{"compound": "KAgY2F8", "space_group": "Pmmm", "method": "r²SCAN", "EFG tensor eigenvalue Vzz for K [×10²¹ V/m²]": -2.77, "electric field gradient asymmetry η at the potassium nucleus": 0.05, "modulus of the potassium nuclear quadrupole coupling e²Qq/h [MHz]": 4.04, "highest pure quadrupole resonance frequency of potassium [MHz]": 2.02, "EFG tensor eigenvalue Vzz for Ag [×10²¹ V/m²]": -4.57, "electric field gradient asymmetry η at the silver nucleus": 0.03}
{"compound": "monoclinic C5H6N2OSe", "space_group": "P21/c, no. 14", "method": "r2SCAN+rVV10", "EFG tensor eigenvalue Vzz for O [×10²¹ V/m²]": -13.7, "electric field gradient asymmetry η at the oxygen nucleus": 0.50, "modulus of the oxygen nuclear quadrupole coupling e²Qq/h [MHz]": 8.50, "highest pure quadrupole resonance frequency of oxygen [MHz]": 2.44, "EFG tensor eigenvalue Vzz for Se [×10²¹ V/m²]": 51.9, "electric field gradient asymmetry η at the selenium nucleus": 0.51}
{"compound": "Pd6CuGa", "space_group": "P4/mmm", "method": "r²SCAN", "EFG tensor eigenvalue Vzz for Cu [×10²¹ V/m²]": 0.38, "electric field gradient asymmetry η at the copper nucleus": 0.00, "modulus of the copper nuclear quadrupole coupling e²Qq/h [MHz]": 2.02, "highest pure quadrupole resonance frequency of copper [MHz]": 1.01, "EFG tensor eigenvalue Vzz for Ga [×10²¹ V/m²]": 0.14, "electric field gradient asymmetry η at the gallium nucleus": 0.00}
{"compound": "CaBiTaO6", "space_group": "P-31c", "method": "r²SCAN", "EFG tensor eigenvalue Vzz for Ca [×10²¹ V/m²]": 0.40, "electric field gradient asymmetry η at the calcium nucleus": 0.00, "modulus of the calcium nuclear quadrupole coupling e²Qq/h [MHz]": 0.390, "highest pure quadrupole resonance frequency of calcium [MHz]": 0.084, "EFG tensor eigenvalue Vzz for Bi [×10²¹ V/m²]": 10.1, "electric field gradient asymmetry η at the bismuth nucleus": 0.00}
{"compound": "Sc3Mg3Co", "space_group": "Fd-3m", "method": "r²SCAN", "EFG tensor eigenvalue Vzz for Sc [×10²¹ V/m²]": -3.38, "electric field gradient asymmetry η at the scandium nucleus": 0.25, "modulus of the scandium nuclear quadrupole coupling e²Qq/h [MHz]": 18.0, "highest pure quadrupole resonance frequency of scandium [MHz]": 3.83, "EFG tensor eigenvalue Vzz for Co [×10²¹ V/m²]": -0.16, "electric field gradient asymmetry η at the cobalt nucleus": 0.00}
{"compound": "rhombohedral Ba2HfTaS6", "space_group": "R-3m, no. 166", "method": "r²SCAN", "EFG tensor eigenvalue Vzz for Hf [×10²¹ V/m²]": -13.0, "electric field gradient asymmetry η at the hafnium nucleus": 0.00, "modulus of the hafnium nuclear quadrupole coupling e²Qq/h [MHz]": 1061, "highest pure quadrupole resonance frequency of hafnium [MHz]": 227}
{"compound": "monoclinic Fe3(PO4)2(OH)2", "space_group": "P21/c, no. 14", "method": "r2SCAN+U", "EFG tensor eigenvalue Vzz for H [×10²¹ V/m²]": 3.52, "electric field gradient asymmetry η at the hydrogen nucleus": 0.07, "modulus of the hydrogen nuclear quadrupole coupling e²Qq/h [MHz]": 0.243, "highest pure quadrupole resonance frequency of hydrogen [MHz]": 0.187, "EFG tensor eigenvalue Vzz for P [×10²¹ V/m²]": 1.21, "electric field gradient asymmetry η at the phosphorus nucleus": 0.47}
{"compound": "Ca2Ni2Ir", "space_group": "C2/c", "method": "r²SCAN", "EFG tensor eigenvalue Vzz for Ca [×10²¹ V/m²]": -2.31, "electric field gradient asymmetry η at the calcium nucleus": 0.67, "modulus of the calcium nuclear quadrupole coupling e²Qq/h [MHz]": 2.28, "highest pure quadrupole resonance frequency of calcium [MHz]": 0.465, "EFG tensor eigenvalue Vzz for Ni [×10²¹ V/m²]": 3.36}
{"compound": "monoclinic ZnVP2O7", "space_group": "P21/c, no. 14", "method": "r2SCAN+U", "EFG tensor eigenvalue Vzz for Zn [×10²¹ V/m²]": 6.89, "electric field gradient asymmetry η at the zinc nucleus": 0.07, "modulus of the zinc nuclear quadrupole coupling e²Qq/h [MHz]": 20.3, "highest pure quadrupole resonance frequency of zinc [MHz]": 6.09, "EFG tensor eigenvalue Vzz for V [×10²¹ V/m²]": -1.64, "electric field gradient asymmetry η at the vanadium nucleus": 0.64}
{"compound": "tetragonal MgRuGe", "space_group": "P4/nmm, no. 129", "method": "r²SCAN", "EFG tensor eigenvalue Vzz for Mg [×10²¹ V/m²]": -1.52, "electric field gradient asymmetry η at the magnesium nucleus": 0.00, "modulus of the magnesium nuclear quadrupole coupling e²Qq/h [MHz]": 7.30, "highest pure quadrupole resonance frequency of magnesium [MHz]": 2.19, "EFG tensor eigenvalue Vzz for Ru [×10²¹ V/m²]": 5.80, "electric field gradient asymmetry η at the ruthenium nucleus": 0.00}
{"compound": "rhombohedral Na3Ag3W2O6F6", "space_group": "R-3, no. 148", "method": "r²SCAN", "EFG tensor eigenvalue Vzz for W [×10²¹ V/m²]": 18.5, "electric field gradient asymmetry η at the tungsten nucleus": 0.00, "EFG tensor eigenvalue Vzz for O [×10²¹ V/m²]": -1.46, "electric field gradient asymmetry η at the oxygen nucleus": 0.54, "modulus of the oxygen nuclear quadrupole coupling e²Qq/h [MHz]": 0.905, "highest pure quadrupole resonance frequency of oxygen [MHz]": 0.258}
{"compound": "Sc4Ir2Ag", "space_group": "R-3m", "method": "r²SCAN", "EFG tensor eigenvalue Vzz for Ag [×10²¹ V/m²]": -0.44, "electric field gradient asymmetry η at the silver nucleus": 0.00}
{"compound": "orthorhombic BaIn7Sn5", "space_group": "Imm2, no. 44", "method": "r²SCAN", "EFG tensor eigenvalue Vzz for Ba [×10²¹ V/m²]": 3.36, "electric field gradient asymmetry η at the barium nucleus": 0.03, "modulus of the barium nuclear quadrupole coupling e²Qq/h [MHz]": 19.2, "highest pure quadrupole resonance frequency of barium [MHz]": 9.58}
{"compound": "tetragonal Zr4RhPt", "space_group": "I422, no. 97", "method": "r²SCAN", "EFG tensor eigenvalue Vzz for Zr [×10²¹ V/m²]": 8.51, "electric field gradient asymmetry η at the zirconium nucleus": 0.86, "modulus of the zirconium nuclear quadrupole coupling e²Qq/h [MHz]": 36.2, "highest pure quadrupole resonance frequency of zirconium [MHz]": 9.80, "EFG tensor eigenvalue Vzz for Rh [×10²¹ V/m²]": -9.18, "electric field gradient asymmetry η at the rhodium nucleus": 0.00}
{"compound": "TiAgAu2", "space_group": "P4/mmm", "method": "r²SCAN", "EFG tensor eigenvalue Vzz for Ti [×10²¹ V/m²]": 2.06, "electric field gradient asymmetry η at the titanium nucleus": 0.00, "modulus of the titanium nuclear quadrupole coupling e²Qq/h [MHz]": 12.3, "highest pure quadrupole resonance frequency of titanium [MHz]": 2.63, "EFG tensor eigenvalue Vzz for Ag [×10²¹ V/m²]": 0.92, "electric field gradient asymmetry η at the silver nucleus": 0.00}
{"compound": "monoclinic Ba2FeAs2O6", "space_group": "C2/m, no. 12", "method": "r2SCAN+U", "EFG tensor eigenvalue Vzz for Ba [×10²¹ V/m²]": 10.3, "electric field gradient asymmetry η at the barium nucleus": 0.35, "modulus of the barium nuclear quadrupole coupling e²Qq/h [MHz]": 58.8, "highest pure quadrupole resonance frequency of barium [MHz]": 30.0, "EFG tensor eigenvalue Vzz for Fe [×10²¹ V/m²]": 16.1, "electric field gradient asymmetry η at the iron nucleus": 0.22}
{"compound": "monoclinic Mn3FeCr8O16", "space_group": "Cm, no. 8", "method": "r2SCAN+U", "EFG tensor eigenvalue Vzz for Fe [×10²¹ V/m²]": 19.9, "electric field gradient asymmetry η at the iron nucleus": 0.00}
{"compound": "hexagonal TiMnPt6", "space_group": "P63/mmc, no. 194", "method": "r²SCAN", "EFG tensor eigenvalue Vzz for Ti [×10²¹ V/m²]": -1.07, "electric field gradient asymmetry η at the titanium nucleus": 0.04, "modulus of the titanium nuclear quadrupole coupling e²Qq/h [MHz]": 6.41, "highest pure quadrupole resonance frequency of titanium [MHz]": 1.37, "EFG tensor eigenvalue Vzz for Mn [×10²¹ V/m²]": 0.11}
{"compound": "trigonal HfZrCSe", "space_group": "P-3m1, no. 164", "method": "r²SCAN", "EFG tensor eigenvalue Vzz for Hf [×10²¹ V/m²]": 4.08, "electric field gradient asymmetry η at the hafnium nucleus": 0.00, "modulus of the hafnium nuclear quadrupole coupling e²Qq/h [MHz]": 332, "highest pure quadrupole resonance frequency of hafnium [MHz]": 71.2, "EFG tensor eigenvalue Vzz for Zr [×10²¹ V/m²]": 2.18, "electric field gradient asymmetry η at the zirconium nucleus": 0.00}
{"compound": "Hf2ZrNiPd3As4", "space_group": "Pm", "method": "r²SCAN", "EFG tensor eigenvalue Vzz for Zr [×10²¹ V/m²]": -1.90, "electric field gradient asymmetry η at the zirconium nucleus": 0.40, "modulus of the zirconium nuclear quadrupole coupling e²Qq/h [MHz]": 8.09, "highest pure quadrupole resonance frequency of zirconium [MHz]": 2.36, "EFG tensor eigenvalue Vzz for Ni [×10²¹ V/m²]": 1.34, "electric field gradient asymmetry η at the nickel nucleus": 0.12}
{"compound": "orthorhombic BeGeN2", "space_group": "Pna21, no. 33", "method": "r²SCAN", "EFG tensor eigenvalue Vzz for Be [×10²¹ V/m²]": 0.05, "electric field gradient asymmetry η at the beryllium nucleus": 0.69, "modulus of the beryllium nuclear quadrupole coupling e²Qq/h [MHz]": 0.064, "highest pure quadrupole resonance frequency of beryllium [MHz]": 0.034, "EFG tensor eigenvalue Vzz for Ge [×10²¹ V/m²]": -1.65, "electric field gradient asymmetry η at the germanium nucleus": 0.44}
{"compound": "monoclinic Zn3AsI3", "space_group": "Pm, no. 6", "method": "r2SCAN+rVV10", "EFG tensor eigenvalue Vzz for As [×10²¹ V/m²]": 2.25, "electric field gradient asymmetry η at the arsenic nucleus": 0.75, "modulus of the arsenic nuclear quadrupole coupling e²Qq/h [MHz]": 16.9, "highest pure quadrupole resonance frequency of arsenic [MHz]": 9.23}
{"compound": "rhombohedral Y3Ag3TeS8", "space_group": "R-3m, no. 166", "method": "r²SCAN", "EFG tensor eigenvalue Vzz for Ag [×10²¹ V/m²]": 0.73, "electric field gradient asymmetry η at the silver nucleus": 0.49, "EFG tensor eigenvalue Vzz for Y [×10²¹ V/m²]": 3.50, "electric field gradient asymmetry η at the yttrium nucleus": 0.09, "EFG tensor eigenvalue Vzz for Te [×10²¹ V/m²]": -7.37, "electric field gradient asymmetry η at the tellurium nucleus": 0.00}
{"compound": "orthorhombic PdTe4", "space_group": "Pmna, no. 53", "method": "r2SCAN+rVV10", "EFG tensor eigenvalue Vzz for Pd [×10²¹ V/m²]": -1.91, "electric field gradient asymmetry η at the palladium nucleus": 0.06, "modulus of the palladium nuclear quadrupole coupling e²Qq/h [MHz]": 30.5, "highest pure quadrupole resonance frequency of palladium [MHz]": 9.15}
{"compound": "Li2ZnAt4", "space_group": "I-42m", "method": "r2SCAN+rVV10", "EFG tensor eigenvalue Vzz for Li [×10²¹ V/m²]": 0.00, "EFG tensor eigenvalue Vzz for Zn [×10²¹ V/m²]": 0.62, "electric field gradient asymmetry η at the zinc nucleus": 0.00, "modulus of the zinc nuclear quadrupole coupling e²Qq/h [MHz]": 1.84, "highest pure quadrupole resonance frequency of zinc [MHz]": 0.553, "EFG tensor eigenvalue Vzz for At [×10²¹ V/m²]": 68.4}
{"compound": "trigonal GdSiBO5", "space_group": "P31, no. 144", "method": "r²SCAN", "EFG tensor eigenvalue Vzz for B [×10²¹ V/m²]": 0.62, "electric field gradient asymmetry η at the boron nucleus": 0.79, "modulus of the boron nuclear quadrupole coupling e²Qq/h [MHz]": 0.611, "highest pure quadrupole resonance frequency of boron [MHz]": 0.336}
{"compound": "V4Mn5Si", "space_group": "P4/mmm", "method": "r²SCAN", "EFG tensor eigenvalue Vzz for Si [×10²¹ V/m²]": -2.20, "electric field gradient asymmetry η at the silicon nucleus": 0.00}
{"compound": "Mg15Bi", "space_group": "P-6m2", "method": "r²SCAN", "EFG tensor eigenvalue Vzz for Bi [×10²¹ V/m²]": 12.9, "electric field gradient asymmetry η at the bismuth nucleus": 0.00, "modulus of the bismuth nuclear quadrupole coupling e²Qq/h [MHz]": 132, "highest pure quadrupole resonance frequency of bismuth [MHz]": 21.9}
{"compound": "orthorhombic LaPd3Ga", "space_group": "Imma, no. 74", "method": "r²SCAN", "EFG tensor eigenvalue Vzz for La [×10²¹ V/m²]": -1.37, "electric field gradient asymmetry η at the lanthanum nucleus": 0.90, "modulus of the lanthanum nuclear quadrupole coupling e²Qq/h [MHz]": 6.85, "highest pure quadrupole resonance frequency of lanthanum [MHz]": 1.34, "EFG tensor eigenvalue Vzz for Ga [×10²¹ V/m²]": -9.86, "electric field gradient asymmetry η at the gallium nucleus": 0.13}
{"compound": "monoclinic Au2AlSn", "space_group": "P21/m, no. 11", "method": "r²SCAN", "EFG tensor eigenvalue Vzz for Al [×10²¹ V/m²]": -1.47, "electric field gradient asymmetry η at the aluminum nucleus": 0.89, "modulus of the aluminum nuclear quadrupole coupling e²Qq/h [MHz]": 5.21, "highest pure quadrupole resonance frequency of aluminum [MHz]": 1.40, "EFG tensor eigenvalue Vzz for Sn [×10²¹ V/m²]": 2.97, "electric field gradient asymmetry η at the tin nucleus": 0.79}
{"compound": "orthorhombic V2CoPt3", "space_group": "Cmmm, no. 65", "method": "r²SCAN", "EFG tensor eigenvalue Vzz for V [×10²¹ V/m²]": -2.66, "electric field gradient asymmetry η at the vanadium nucleus": 0.28, "modulus of the vanadium nuclear quadrupole coupling e²Qq/h [MHz]": 3.34, "highest pure quadrupole resonance frequency of vanadium [MHz]": 0.710}
{"compound": "orthorhombic AcAsO", "space_group": "Cmcm, no. 63", "method": "r²SCAN", "EFG tensor eigenvalue Vzz for Ac [×10²¹ V/m²]": 18.9, "electric field gradient asymmetry η at the actinium nucleus": 0.26, "EFG tensor eigenvalue Vzz for As [×10²¹ V/m²]": 23.2, "electric field gradient asymmetry η at the arsenic nucleus": 0.03, "modulus of the arsenic nuclear quadrupole coupling e²Qq/h [MHz]": 174, "highest pure quadrupole resonance frequency of arsenic [MHz]": 87.2}